| formula | symmetry | functional | unit cell volume [Å³] | number of formula units Z | volume per atom [Å³] |
|---|---|---|---|---|---|
| Lu2S2BrCl | Pmm2 | r²SCAN+rVV10 | 157.6 | 1 | 26.26 |